{"compound": "tetragonal TiSi2C3", "space_group": "I-4m2, No. 119", "system": "+1% biaxial strain in the (001) plane", "method": "GGA-PBEsol", "remark": "without LO-TO splitting", "highest zone-center phonon frequency [cm⁻¹]": 809}